{"formula": "CaCdF₄", "sg": "P4/mmm", "xc": "RPA@r2SCAN", "CaF₂–CdF₂ mixing energy (Fm3̄m endmembers as reference) [meV per atom]": 7.624}